First-principles data

Q: What does DFT (r2SCAN) give for Zr<sub>2</sub>Mn<sub>3</sub>Al (space group P6<sub>3</sub>/mmc)?
A: The zirconium 4d density of states at the Fermi energy per eV per zirconium atom is 0.95, the manganese 3d density of states at the Fermi energy per eV per manganese atom is 0.48 and the aluminum 3p density of states at the Fermi energy per eV per aluminum atom is 0.25.